| Compound | Space group | Theory | Volume of the unit cell (20 atoms) [Å³] |
|---|---|---|---|
| lanthanum scandate | #74 | MACE-MPA-0 (machine-learned potential) | 270.5 |